Computed values

SnGa3Zn4La2 (No. 115) by DFT-r2SCAN => first-neighbor distance r(Zn–Ga) 2.43 Å, first-neighbor distance r(Zn–Sn) 2.68 Å, first-neighbor distance r(La–Ga) 3.32 Å
PbTiO3 (R-3) by r2SCAN+rVV10 => first-neighbor distance r(Ti–O) 1.95 Å, first-neighbor distance r(Pb–O) 2.24 Å
Ni2PdSe4 (P-1) by DFT-r2SCAN => first-neighbor distance r(Ni–Se) 2.34 Å, first-neighbor distance r(Pd–Se) 2.54 Å
GaAuMgCa (No. 12) by DFT-r2SCAN => shortest Ga–Ga bond length 2.68 Å, first-neighbor distance r(Au–Ga) 2.69 Å, first-neighbor distance r(Mg–Au) 2.75 Å, first-neighbor distance r(Ca–Au) 3.01 Å